Calculated properties

HSE06 gives cubic Ba2MgF6 (space group Fm-3m, #225) a theoretical minimum direct band gap of 8.72 eV.
r2SCAN gives orthorhombic Rb2CaO2 (space group Ibam, #72) a density ρ of 3.64 g/cm3, an energy above the convex hull of competing phases of 63 meV/atom and a cohesive energy (E_coh) of 3.71 eV atom⁻¹.
r2SCAN predicts that rhombohedral Ba3CdZr4O12 (space group R3, #146) has a density ρ of 6.25 g/cm3 and a cohesive energy (E_coh) of 6.54 eV atom⁻¹.
linear response in PBEsol gives tetragonal YZrCu4Si4 (space group P4/mmm, #123) an electron-phonon mass enhancement parameter λ of 0.19.
HSE06 predicts that hexagonal ordered K0.5Li0.5O (space group P6_3/mmc, #194) has a theoretical minimum direct band gap of 3.51 eV.
r²SCAN+rVV10 predicts that NaTlTeO3 (space group P31) has a mean atomic volume of 17.6 Å^3/atom.
r²SCAN+U+rVV10 gives triclinic NiVOF5 (space group P-1, #2) a maximum local magnetic moment of 1.73 μ_B and a ferromagnetic stabilization energy relative to the lowest competing magnetic order of -3 meV per magnetic atom.
r2SCAN gives Re5MnB2 (space group Amm2) (no spin) a modulus of elasticity in shear of 159 GPa and a Young's modulus of 418 GPa.
r2SCAN predicts that ThPt (space group Cmcm) has a mean atomic volume of 24.7 Å^3/atom.
VASP (PBEsol with hybrid band edges) predicts that a crystal of GeO2 grown under hydrogen at 10^0 bar, anion share 1 and a temperature of 1000 °C, with aluminum doping of 10^15.6 per cm³ (remark: hydrogen from H2 or its compound with the anion, whichever gives it the lower chemical potential) has an acceptor level measured from the valence-band edge of 0.313 eV.
r²SCAN+U predicts that orthorhombic FeTiO3 (space group Pnc2, #30) has a density ρ of 4.91 g/cm3 and an energy above the convex hull of competing phases of 83 meV/atom. In the lab, FeTiO3 (ilmenite, R-3) shows a density of 4.7 g/cm³.
HSE06@PBE gives cristobalite-type BPO4 (at 8 GPa) a theoretical bandgap of 9.88 eV.
vdW-DF-C09 gives AlPSe4 (space group I-4) an incompressibility of 30 GPa.
r²SCAN+rVV10 predicts that orthorhombic Ba2CuO3 (space group Immm, #71) has a maximum local magnetic moment of 0.41 μ_B, a saturation magnetisation μ_0M_s of 0.00 T and a ferromagnetic stabilization energy relative to the lowest competing magnetic order of -50 meV per magnetic atom.
PBEsol gives magnesite (MgCO3) (space group R-3c, #167) (+1% biaxial strain in the (0001) plane) a unit-cell parameter a of 4.695 Å, a c lattice constant of 14.77 Å, a density ρ of 2.980 g/cm3, an average nearest-neighbor distance of 1.458 Å, a d_min(C–first shell) of 1.294 Å and a distance from C to its farthest first-shell neighbor of 1.294 Å. Experiment gives unstrained MgCO3 (magnesite, R-3c) a = 4.633, c = 15.013 Å (single crystal, natural crystal) and a density of 3 g/cm³.
r2SCAN predicts that hexagonal YCuAl (space group P-62m, #189) has a magnetic moment per atom of 0.00 μB/atom.
RPBE gives BN (space group F-43m) (+1% biaxial strain in the (111) plane) an electron effective mass of 0.39 m0.
r2SCAN predicts that U2OsSi (space group I4/mmm) (no spin) has a density ρ of 16.83 g/cm3, a cohesive energy (E_coh) of 6.17 eV atom⁻¹ and a density of states at the Fermi level of 1.383 per eV per atom.
a test of r²SCAN+rVV10's magnetic order (no splitting calculated) predicts that orthorhombic VP2S6 (space group Fdd2, #43) has a HSE06-calculated average altermagnetic (AM) splitting of opposite-spin bands of 0.000 eV.
r2SCAN gives cubic LuHgSn (space group F-43m, #216) (remark: doubtful: it includes the strain energy of another functional's geometry) a ΔEf of -0.27 eV atom⁻¹.
r2SCAN predicts that tetragonal Rh2Tl3 (space group I4/mcm, #140) has a density ρ of 13.32 g/cm3, an energy above the convex hull of competing phases of 68 meV/atom, a cohesive energy (E_coh) of 3.38 eV atom⁻¹ and a density of states at the Fermi level of 0.55 per eV per atom.
G0W0 from r²SCAN, before the exciton gives rhombohedral K4Se3 (space group R-3m, #166) a theoretical QP gap Eg (G₀W₀, no e–h interaction) of 3.17 eV.
r²SCAN+rVV10 predicts that orthorhombic NaPtSi (space group Pnma, #62) has a mean atomic volume of 16.8 Å^3/atom.
PBEsol predicts that cubic Pt6In2B (space group Fm-3m, #225) has a density ρ of 17.09 g/cm3 and a density of states at the Fermi level of 0.52 per eV per atom.